Simulation summary

r2SCAN+rVV10 predicts that H$_{27}$N$_9$Si$_{64}$ glass (density 2.093 g/cm³) (remark: a learned potential made the glass) has a pressure in the simulation cell of 1.2 GPa.